Simulation summary

Crystal	Space group	System	Functional	Result
Tl2MgGeS4	I-42m, No. 121	-	PBEsol	lowest optical phonon at the zone centre (negative if imaginary) 16.27 cm⁻¹
PtAu5	Cmmm, No. 65	(100) biaxial strain, ε = -2.4%	EAM (force field)	lowest optical phonon at the zone centre (negative if imaginary) -27.65 cm⁻¹
gamma′-Ni3Al	Pm-3m	+1.6% biaxial strain in the (001) plane, other dimensions held	MACE-MPA-0 (machine-learned potential)	lowest optical phonon at the zone centre (negative if imaginary) 167.2 cm⁻¹
CoCuAs	P4/nmm	-	PBEsol	lowest optical phonon at the zone centre (negative if imaginary) 94.35 cm⁻¹
V2Sn	I4/mmm, No. 139	(100) biaxial strain, ε = +2%	rev-vdW-DF2	lowest optical phonon at the zone centre (negative if imaginary) 158.4 cm⁻¹
Ti6Co5Fe	Immm	-	MACE-MPA-0 (machine-learned potential)	lowest optical phonon at the zone centre (negative if imaginary) 102.8 cm⁻¹
GaAl2P2As	P3m1, No. 156	at 2 gigapascals	r2SCAN	lowest optical phonon at the zone centre (negative if imaginary) 72.27 cm⁻¹; mean lattice thermal conductivity at 300 K 50.26 W/(m K); lattice thermal conductivity across the c axis at 300 K 56.15 W/(m K); lattice thermal conductivity along the c axis at 300 K 38.49 W/(m K); mean lattice thermal conductivity at 300 K with a single isotope of each element 51.11 W/(m K)
Ru2NiAl3	P4/mmm, No. 123	-	PBEsol	lowest optical phonon at the zone centre (negative if imaginary) 125.6 cm⁻¹
CaPtPb2O6	Cmmm	-	optB88-vdW	lowest optical phonon at the zone centre (negative if imaginary) 60.52 cm⁻¹
Cd4ZnS5	I-4m2	-	PET-OMat-S+D3(BJ) (machine-learned potential)	lowest optical phonon at the zone centre (negative if imaginary) 40.41 cm⁻¹
PdNi2InSb	P3m1, No. 156	at 10 gigapascals	r2SCAN	lowest optical phonon at the zone centre (negative if imaginary) 96.32 cm⁻¹
Na2HgGeSe4	I-42m, No. 121	-	PET-OMAD-S (machine-learned potential)	lowest optical phonon at the zone centre (negative if imaginary) 32.29 cm⁻¹